Simulation summary

| crystal | symmetry | case | theory | remark | result |
|---|---|---|---|---|---|
| Lu6Ge4O17 | P2/c | lutetium interstitial (Lu_i), at the chemical potential limit most favorable to the defect | r²SCAN with HSE06 band edges | further charges may be stable | defect formation energy at the valence band maximum (q = +3) -5.25 eV; defect formation energy at the valence band maximum (q = +2) -0.87 eV; defect formation energy at the valence band maximum (q = +1) 1.93 eV |
| Ti3ReNi2 | P4/mmm | +3% uniaxial strain along [100], other dimensions held | r²SCAN+rVV10 | - | computed band gap Eg 0.00 eV |
| CoMnVS4 | Cm | - | DFT-PBEsol | - | cell volume per atom 13.3 Å3/atom |
| Ca13Al14 | C2/m | - | DFT-r2SCAN | - | partial DOS of Ca 3d states at EF per eV and Ca atom 0.41; partial DOS of Al 3p states at EF per eV and Al atom 0.49 |
| Li2NdDyO2Se2 | P4mm | - | DFT-HSE06 | 4f levels left out | computed minimum direct energy gap 3.51 eV |
| Cs3PaSe8 | I-42m | - | r²SCAN+rVV10 | - | hole effective mass in the ab plane 1.4 m0; mh* along c 1.9 m0 |
| Ca2BiH | P4/nmm | - | DFT-r2SCAN | - | hole effective mass in the ab plane 0.87 m0; mh* along c 0.18 m0 |
| Cu2Ag2Au3Zn4 | P-3m1 | - | DFT-r2SCAN | elastically unstable | density 11.5 g cm⁻³ |
| amorphous Si48B30Al14Sr8 oxide | - | - | r²SCAN+rVV10 | a learned potential made the glass | average Born effective charge of Al 2.68 e; average Born effective charge of B 2.20 e; average Born effective charge of O -1.61 e; average Born effective charge of Si 3.18 e; average Born effective charge of Sr 2.39 e |
| LaZr4Se8 | R-3m | - | r²SCAN+rVV10 | - | first-neighbor distance r(Zr–Se) 2.67 Å; first-neighbor distance r(La–Se) 2.93 Å |
| ZrTa2C2 | C2/c | - | DFT-r2SCAN | - | density 11.58 g cm⁻³; energy relative to competing phases 109 meV/atom; cohesive energy (E_coh) 8.08 eV per atom; DOS(EF) 0.41 per eV per atom |
| Ni6Pt5Ga | Immm | - | DFT-r2SCAN | - | average Ni Bader charge 0.32 e; average Pt Bader charge -0.52 e; average Ga Bader charge 0.68 e |
| MnAlGe | Cm | - | DFT-r2SCAN | - | Mn 3d orbital occupancy per atom 5.9; band center ε_3d − EF of occupied Mn states -2.51 eV; Al 3p orbital occupancy per atom 2.2; band center ε_3p − EF of occupied Al states -4.84 eV; Ge 4s orbital occupancy per atom 1.4; band center ε_4s − EF of occupied Ge states -8.90 eV |
| Y2PdZn4Ga3 | P-4m2 | - | DFT-r2SCAN | metallic, and in good metals electrons carry most of the heat | B/G 2.62; longitudinal speed of sound 4.49 km/s; transverse speed of sound 2.26 km/s; average sound velocity 2.53 km/s; T_Debye 288 K; minimum lattice contribution to the thermal conductivity 0.73 W m-1 K-1 |
| WNiRu | P-6m2 | - | DFT-r2SCAN | - | total magnetic moment per atom 0.00 μ_B/atom |
| CsNb14P7S14 | P-6 | - | r²SCAN+rVV10 | - | cell volume per atom 22.8 Å3/atom |